Calculated properties

Compound, Symmetry, Method, Result
cadmium oxide, "R3m, No. 160", LDA, lowest q = 0 optical phonon frequency ν_opt (minus sign if imaginary) 42.26 cm^-1
R-3m YOF(0001) on P312 SrGeTeO6(0001), -, r2SCAN+rVV10, work of separation (WoS) 0.34 J/m^2; shortest nearest-neighbour distance across the interface 2.57 Å; interface dipole 0.25 eV